Calculated properties

Calculations on rhombohedral S₈Ti₃Zr in #166 (under an applied pressure of 6 GPa) with HSE06 yield a volume per atom of 18.6 A^3/atom.